DFT results

Q: What does HSE give for Li8Nb2O9 [P-1]?
A: The high-frequency dielectric constant is 3.51, the RI is 1.87, the birefringence δ is 0.051, the electronic zero-frequency reflectivity R(0) is 0.092 and the α<sub>e</sub> is 19.5 Å³ per formula unit.

Task: estimate the r²SCAN result for BaSr(SeO4)2 [R-3].
Answer: high-frequency dielectric constant 2.81, phonon contribution to the static permittivity 6.34, RI 1.67, birefringence δ 0.035, electronic zero-frequency reflectivity R(0) 0.064 and α<sub>e</sub> 17.0 Å³ per formula unit